Simulation summary

crystal  theory  remark  result  lab value
P63/mcm Ti5Si3(10-10) on F-43m SiC(110)  r²SCAN+rVV10  this method failed a lab check: work of separation  work of separation W$_{sep}$ 4.31 J/m^2  -
P6$_3$/mmc Ho (0001) with a Cmcm CaTi$_2$O$_4$ (001) overlayer  r²SCAN+rVV10  -  work of separation W$_{sep}$ 2.36 J/m^2; shortest nearest-neighbour distance across the interface 2.10 Å; contact potential -0.51 eV  -
Pa$\bar{3}$ MgTe$_2$ (100) with a P4/mbm KAlF$_4$ (001) overlayer  r²SCAN+rVV10  -  work of separation W$_{sep}$ 0.12 J/m^2; shortest nearest-neighbour distance across the interface 3.65 Å; interface dipole -0.01 eV  -
C2/c BiO$_2$ (100) with a P6$_3$/mmc MgMoN$_2$ (0001) overlayer  r²SCAN+rVV10  -  work of separation W$_{sep}$ 2.98 J/m^2; shortest nearest-neighbour distance across the interface 1.93 Å; interface dipole -2.03 eV  -
Pm$\bar{3}$m BaSnO$_3$ (100) with an I$\bar{4}$ Cu$_2$ZnGeTe$_4$ (001) overlayer  r²SCAN+rVV10  -  work of separation W$_{sep}$ 1.38 J/m^2; shortest nearest-neighbour distance across the interface 1.98 Å; interface dipole 0.575 eV  -
Fm$\bar{3}$m Pt (111) with a Fm$\bar{3}$m TaC (100) overlayer, lattice match 3  r²SCAN+rVV10  -  work of separation W$_{sep}$ 3.29 J/m^2; shortest nearest-neighbour distance across the interface 2.12 Å; contact potential -2.18 eV  -
Pnma CaTiO$_3$ (100) with a Fm$\bar{3}$m YH$_2$ (110) overlayer  r²SCAN+rVV10  this method failed a lab check: work of separation  work of separation W$_{sep}$ 1.77 J/m^2  -
Cr (110) on corundum-structured Al$_2$O$_3$ (01$\bar{1}$2)  r²SCAN+rVV10  this method failed a lab check: a work of adhesion's change between two substrates  work of separation W$_{sep}$ 1.85 J/m^2; W$_{ad}$ (capped at 2γ_metal) 1.85 J/m^2; Young contact angle θ$_Y$ 114 °  Cr on Al2O3: work of adhesion 2.02 J/m² (single crystal, (0001) face, liquid metal)
P63/mmc K3P(0001) on Pnma GdScO3(110)  r²SCAN+rVV10  -  work of separation W$_{sep}$ 1.03 J/m^2; shortest nearest-neighbour distance across the interface 2.60 Å; interface dipole 0.405 eV  -
Fm$\bar{3}$m TaN (100) with a Pm$\bar{3}$m TbZn (100) overlayer  r²SCAN+rVV10  -  work of separation W$_{sep}$ 2.75 J/m^2; shortest nearest-neighbour distance across the interface 2.39 Å; contact potential 0.0452 eV  -
Pm$\bar{3}$m LaZn (100) with a Pm$\bar{3}$m NiAl (110) overlayer  r²SCAN+rVV10  -  work of separation W$_{sep}$ 2.56 J/m^2; shortest nearest-neighbour distance across the interface 2.36 Å; contact potential 0.76 eV  -
F$\bar{4}$3m AlSb (111)B with a P6$_3$/mmc MoS$_2$ (0001) overlayer  r²SCAN+rVV10  -  work of separation W$_{sep}$ 0.35 J/m^2; shortest nearest-neighbour distance across the interface 2.42 Å; interface dipole 0.25 eV  -
Fd$\bar{3}$m La$_2$Zr$_2$O$_7$ (110) with a Fm$\bar{3}$m KCl (110) overlayer  r²SCAN+rVV10  -  work of separation W$_{sep}$ 0.472 J/m^2; shortest nearest-neighbour distance across the interface 2.59 Å; interface dipole -0.175 eV  -
F$\bar{4}$3m GaSb (110) with a P6$_3$/mmc Dy (0001) overlayer  r²SCAN+rVV10  this method failed a lab check: work of separation  work of separation W$_{sep}$ 2.13 J/m^2  -
P4$_1$32 Ta$_3$Al$_2$C (100) with a Fm$\bar{3}$m Pt (100) overlayer  r²SCAN+rVV10  -  work of separation W$_{sep}$ 5.79 J/m^2; shortest nearest-neighbour distance across the interface 1.99 Å; contact potential 1.61 eV  -
Ibam Ba$_2$ZnAs$_2$ (010) with a Fm$\bar{3}$m KBr (110) overlayer  r²SCAN+rVV10  -  work of separation W$_{sep}$ 0.338 J/m^2; shortest nearest-neighbour distance across the interface 3.32 Å; interface dipole -0.324 eV  -
Cmcm NiB (010) with a Fd$\bar{3}$m LuRh$_2$ (110) overlayer  r²SCAN+rVV10  -  work of separation W$_{sep}$ 3.49 J/m^2; shortest nearest-neighbour distance across the interface 2.05 Å; contact potential -0.807 eV  -
Pm$\bar{3}$m BaSnO$_3$ (100) with an Im$\bar{3}$ IrP$_3$ (100) overlayer  r²SCAN+rVV10  -  work of separation W$_{sep}$ 1.59 J/m^2; shortest nearest-neighbour distance across the interface 1.62 Å; interface dipole 1.38 eV  -
Pnma Sb$_2$Se$_3$ (100) with a F$\bar{4}$3m AlP (100) overlayer  r²SCAN+rVV10  -  work of separation W$_{sep}$ 0.499 J/m^2; shortest nearest-neighbour distance across the interface 2.46 Å; interface dipole 0.709 eV  -
F$\bar{4}$3m ZnS (110) with an I4/mcm Mo$_2$B (101) overlayer  r²SCAN+rVV10  this method failed a lab check: work of separation  work of separation W$_{sep}$ 2.13 J/m^2  -
Ni(001) on YSi(111) (CrB structure)  r²SCAN+rVV10  this method failed its lab check  work of separation W$_{sep}$ 3.52 J/m^2; W$_{ad}$ (capped at 2γ_metal) 3.52 J/m^2; Young contact angle θ$_Y$ 78 °  -
Fm-3m Ag(111) on R-3m RbSmO2(10-14), fit 2  r²SCAN+rVV10  this method failed a lab check: work of separation  work of separation W$_{sep}$ 0.658 J/m^2  -
Pm-3m NiAl(110) on I4/mcm Ta2Ni(101)  r²SCAN+rVV10  -  work of separation W$_{sep}$ 4.09 J/m^2; shortest nearest-neighbour distance across the interface 2.42 Å; contact potential 0.49 eV  -
Immm Li$_2$PdO$_2$ (001) with a Cmcm ZrSi$_2$ (010) overlayer, lattice match 2  r²SCAN+rVV10  this method failed a lab check: work of separation  work of separation W$_{sep}$ 2.40 J/m^2  -